Computed values

| Compound | Space group | Theory | Remark | Result |
|---|---|---|---|---|
| ordered HfSe₀.₅S₁.₅ | P3̄m1 | r²SCAN with spin–orbit coupling | The undoped crystal's own electrons and holes change the coefficient by 10 μV/K or more up to 10¹⁸ per cm³ at 900 K, and the second set's often at heavier doping and lower temperature too. Those values hang on the gap, and on giving electrons and holes the same relaxation time. r2SCAN usually makes a gap too narrow. HSE06 gives these bands a gap of 1.44 eV | S_undoped(600 K) with DOS scattering -496 μV K⁻¹; S_undoped(900 K) with DOS scattering -215 μV K⁻¹ |
| ordered PtSe₀.₅S₁.₅ | C2/m | r²SCAN with spin–orbit coupling | The undoped crystal's own electrons and holes change the coefficient by 10 μV/K or more up to 10¹⁹ per cm³ at 900 K, and the second set's often at heavier doping and lower temperature too. Those values, of which some even have their sign reversed, hang on the gap, and on giving electrons and holes the same relaxation time. r2SCAN usually makes a gap too narrow. HSE06 gives these bands a gap of 1.45 eV | S_undoped(600 K) with DOS scattering -690 μV K⁻¹; S_undoped(900 K) with DOS scattering -451 μV K⁻¹ |
| BiKSe₂ | R3̄m | HSE06 with spin–orbit coupling | - | S_undoped(900 K) with DOS scattering -591 μV K⁻¹ |
| beta-iron tetraphosphide | - | r²SCAN with spin–orbit coupling | The undoped crystal's own electrons and holes change the coefficient by 10 μV/K or more up to 10¹⁸ per cm³ at 900 K, and the second set's often at heavier doping and lower temperature too. Those values hang on the gap, and on giving electrons and holes the same relaxation time. r2SCAN usually makes a gap too narrow | S_undoped(600 K) with DOS scattering -110 μV K⁻¹; S_undoped(900 K) with DOS scattering -54 μV K⁻¹ |
| Se₄Sn₃Sr | Pm | r²SCAN with spin–orbit coupling | The undoped crystal's own electrons and holes change the coefficient by 10 μV/K or more up to 10¹⁸ per cm³ at 900 K, and the second set's often at heavier doping and lower temperature too. Those values hang on the gap, and on giving electrons and holes the same relaxation time. r2SCAN usually makes a gap too narrow. HSE06 gives these bands a gap of 0.83 eV | S_undoped(600 K) with DOS scattering 159 μV K⁻¹; S_undoped(900 K) with DOS scattering 149 μV K⁻¹ |
| MgCdSn2P4 | I-4 | r²SCAN with spin–orbit coupling | - | S_undoped(900 K) with DOS scattering -743 μV K⁻¹ |
| half-Heusler RhSbTi | - | r²SCAN with spin–orbit coupling | The undoped crystal's own electrons and holes change the coefficient by 10 μV/K or more up to 10¹⁹ per cm³ at 900 K, and the second set's often at heavier doping and lower temperature too. Those values hang on the gap, and on giving electrons and holes the same relaxation time | S_undoped(600 K) with DOS scattering -282 μV K⁻¹; S_undoped(900 K) with DOS scattering -70 μV K⁻¹ |
| CaAg2V4O12 | P4/nbm | r²SCAN with spin–orbit coupling | The holes are so heavy that they may hop rather than move in bands, which the calculation assumes | S_undoped(900 K) with DOS scattering 324 μV K⁻¹ |
| Bi₃In₅S₁₂ | C2/m | HSE06 with spin–orbit coupling | - | S_undoped(900 K) with DOS scattering -912 μV K⁻¹ |
| AlAsIn₂Se₃ | Cm | HSE06 with spin–orbit coupling | - | S_undoped(900 K) with DOS scattering -735 μV K⁻¹ |
| ordered BaTe₀.₂Se₀.₈ | Immm | r²SCAN with spin–orbit coupling | - | S_undoped(900 K) with DOS scattering -813 μV K⁻¹ |
| CuGePS | R3m | r²SCAN with spin–orbit coupling | The undoped crystal's own electrons and holes change the coefficient by 10 μV/K or more up to 10¹⁹ per cm³ at 300 K, up to 10²⁰ at 600 K and up to 10²⁰ at 900 K, and the second set's often at heavier doping and lower temperature too. Those values, of which some even have their sign reversed, hang on the gap, and on giving electrons and holes the same relaxation time. r2SCAN usually makes a gap too narrow. HSE06 gives these bands a gap of 0.63 eV | S_undoped(300 K) with DOS scattering -104 μV K⁻¹; S_undoped(600 K) with DOS scattering -96 μV K⁻¹; S_undoped(900 K) with DOS scattering -88 μV K⁻¹ |